AcCuOS in P4/nmm
functional: r2SCAN
conduction-band effective mass parallel to the ab plane: 0.37 mₑ
electron effective mass along c: 1.3 mₑ

fluorite-type SrCl2 in Fm-3m
functional: HSEsol
bulk modulus B: 39 GPa
experiment: bulk modulus = 36 GPa (fluorite, 298 K, isothermal, from single-crystal constants, Brillouin scattering elastic constants)

Mg<sub>3</sub>HgZn<sub>2</sub>Te<sub>6</sub> in P3m1, Ag<sub>Hg</sub> center, sublattice concentration 1/4
functional: HSE06
remark: doubtful: it includes the strain energy of another functional's geometry
ΔE<sub>sub</sub>: 0.74 eV

Ca<sub>2</sub>LaTaO<sub>6</sub> in Pc
functional: r2SCAN
average on-site IFC (Ca): 140 N/m
average on-site IFC (La): 193 N/m
average on-site IFC (Ta): 478 N/m
average on-site IFC (O): 177 N/m

Fe3Co2Ir3 in P4mm
functional: r2SCAN
shear modulus: 109 GPa
E: 282 GPa

LiOsAs<sub>2</sub>O<sub>6</sub> in R3
functional: SevenNet-0 (machine-learned potential)
formation energy per atom: -1.19 eV atom⁻¹

GeAs<sub>2</sub>O<sub>4</sub> in P2<sub>1</sub>/c, Cl<sub>O</sub> center, 4e (0.46, 0.11, 0.75)
functional: r²SCAN with HSE06 band edges
remark: further charges may be stable
(+1/-1) level relative to the valence band maximum: 2.08 eV
(+1/-1) level's depth below the conduction band minimum: 1.90 eV

WPt<sub>12</sub>In<sub>3</sub> in P4/mmm
functional: r2SCAN
bulk modulus B: 230 GPa

R-3m PdCoO2(01-15) on R-3m Bi2Se3(0001)
functional: r²SCAN+rVV10 with HSE06 band edges
remark: this method failed a lab check: a barrier's change between two metals on one substrate
φ<sub>Bp</sub>: 0.68 eV

TaSiAs in P4/nmm
functional: r²SCAN+rVV10
D<sub>calc</sub>: 9.85 g/cm³
formation energy with respect to competing phases: -51 meV atom⁻¹
atomisation energy per atom: 5.95 eV atom⁻¹
D(E<sub>F</sub>): 0.24 per eV per atom

C<sub>12</sub>H<sub>28</sub>Cs<sub>2</sub>MgN<sub>12</sub>O<sub>22</sub> in P-1
functional: r²SCAN+rVV10
Mg NQCC (absolute value): 1.14 MHz
frequency of the uppermost Mg NQR line: 0.315 MHz

TiCr<sub>5</sub>Al<sub>2</sub> in P-4m2, at the lattice parameters of TiCr<sub>5</sub>Ga<sub>2</sub>
functional: PBEsol
average DOS within approximately ±0.2 eV of the Fermi level: 0.751 states/eV per atom